DFT results

AlGa₃Sb₄O₁₆ in C2, No. 5 by r²SCAN → formation energy referenced to the Pnc2 phases of GaSbO₄ and AlSbO₄ 1.458 meV/atom